Simulation summary

HfZrN2 (P-6m2) was studied in PET-OMat-S (machine-learned potential), where its conventional cell volume equals 47.75 Å³ and its number of formula units Z equals 1.
Nb6AlGa (Pm-3) was studied in DFT (PBEsol), where its volume of the conventional unit cell equals 135.0 Å³, its number of atoms in the cell equals 8 and its volume per atom equals 16.88 Å³.
Within DFT (PBEsol), PbGe7 (P3m1, #156) is found to have a unit cell volume of 204.3 Å³ and a number of formula units Z of 1.
InSb3Se6 (P21/m, #11) was studied in HSE06+D3, where its volume of the conventional unit cell (Z = 2) equals 511.4 Å³.